First-principles data

Ba2Mg2Zn15 [R-3m] by r2SCAN meta-GGA -> reflectivity at 450 nm 75 %, reflectivity at 550 nm 74 %, reflectivity at 633 nm 74 %, reflectivity at 650 nm 73 %